Calculated properties

Within Quantum ESPRESSO (PBE, equivalent core), HO–Si–S–Si(NH)–OH dimers at +0.5% strain is found to have a O 1s shift of -0.20 eV, a Si 2p shift of the left atom of 1.47 eV and a Si 2p shift of the right atom of 1.56 eV.